TcSi3 [C2/c] was studied in DFT (r2SCAN), where its total magnetic moment equals 0.00 μB/formula unit. Within DFT (PBE), Nb3Cr2N5 [C2/m] (remark: another spin order may be lower) is found to have a net moment per formula unit of 5.14 μB.